crystal  case  functional  Mg vacancy migration barrier along the lowest-energy path (machine-learning potential) [eV]
chalcopyrite magnesium germanium diphosphide  ion: Mg, by: vacancy, directions: 1  a learned potential (on structures that it relaxed and DFT didn't)  0.64